At the PET-OMAD-S+D3(BJ) (machine-learned potential) level, dilithium carbonate (space group P6₃/mmc, #194) shows a cell volume V (12 atoms) of 110.1 Å³.
At the SevenNet-0+D3(BJ) (machine-learned potential) level, C₂N₄O₄Se₃ (space group C2/c, #15) shows a unit cell volume of 855.9 Å³ and a number of formula units Z of 4.
According to PET-MAD-S 1.6 (machine-learned potential), Cd₄SSeTe₂ (space group Pm, #6) has a cell volume V (8 atoms) of 248.1 Å³.
At the PET-OMat-S (machine-learned potential) level, Si₂CGe (space group Pmn2₁, #31) shows a cell volume V of 120.5 Å³ and a number of formula units Z of 2.
At the r2SCAN+rVV10 level, RuSi2 (space group Cmce) shows a conventional cell volume of 665.3 Å³ and a number of formula units Z of 16.
At the r2SCAN+rVV10 level, TaNbTe2I2 (space group C2/m) shows a unit-cell volume of 697.0 Å³ and a number of formula units Z of 4.
At the hybrid DFT (HSE06) level, wurtzite beryllium telluride shows a conventional cell volume (Z = 2) of 89.36 Å³.
At the HSE12 level, Zr6NiGa2 (space group P-62m) shows a unit cell volume (9 atoms) of 179.5 Å³ and a volume per atom of 19.95 Å³.
At the DFT (PBEsol) level, sodium yttrium bromide (space group Fm3̄m, #225) shows a unit cell volume of 1352 Å³, a number of atoms in the cell of 40 and a volume per atom of 33.81 Å³.
At the DFT (PBE) level, YZrS₂ (space group R3̄m, #166) shows a volume of the unit cell (hexagonal axes) of 232.5 Å³ and a number of atoms in the cell of 12.
At the r2SCAN+U+rVV10 level, mercury(I) molybdate (space group P2/c, #13) shows a volume of the unit cell of 260.8 Å³ and a number of atoms in the cell of 14.
At the SevenNet-0 (machine-learned potential) level, Ca3Zn11 (space group Immm) shows a cell volume of 530.4 Å³ and a number of atoms in the cell of 28.
According to r2SCAN+U, KCrZr₂O₆ (space group P2/m, #10) has a conventional cell volume (20 atoms) of 314.4 Å³.
At the MS2 level, Ca2Ge (space group Pnma) shows a unit cell volume (Z = 4) of 332.2 Å³.
At the DFT (r2SCAN) level, LiYO₂ (space group Pnma, #62) shows a unit-cell volume of 197.9 Å³ and a number of atoms in the cell of 16.
According to DFT (r2SCAN), URuGe (space group Pnma, #62) has a unit cell volume of 225.6 Å³, a number of atoms in the cell of 12 and a volume per atom of 18.80 Å³.
At the DFT (r2SCAN) level, K₂BaIrO₅ (space group Immm, #71) shows a conventional cell volume (Z = 2) of 285.9 Å³ and a volume per atom of 15.88 Å³.
At the r2SCAN+U level, Na₂BaCrO₄ (space group I4̄2m, #121) shows a unit cell volume of 236.8 Å³, a number of formula units Z of 2 and a volume per atom of 14.80 Å³.
At the r2SCAN+rVV10 level, BiSi₂O₄ (space group P1̄, #2) shows a cell volume of 990.6 Å³ and a number of atoms in the cell of 56.
According to r2SCAN+rVV10, Sc6Zn2CS (space group C2/m) has a cell volume of 377.2 Å³ and a number of formula units Z of 2.
According to DFT (r2SCAN), Ba₂BiRhO₆ (space group Fm3̄m, #225) has a volume of the unit cell (Z = 4) of 603.2 Å³.
According to rVV10, Ti₂Sn₂SSe₇ (space group Cm, #8) has a unit-cell volume of 593.3 Å³ and a number of formula units Z of 2.
According to DFT (r2SCAN), CuAgIn2 (space group Imm2) has a unit cell volume of 157.2 Å³, a number of formula units Z of 2 and a volume per atom of 19.65 Å³.
According to DFT-LDA, gold (space group Im3̄m, #229) has a cell volume (2 atoms) of 33.80 Å³.